Calculated properties

FeCr2S4 (C2/m), at 3 GPa
functional: r2SCAN
maximum first-shell Fe–neighbour separation r_max: 2.265 Å
relative volume change: -2.280 %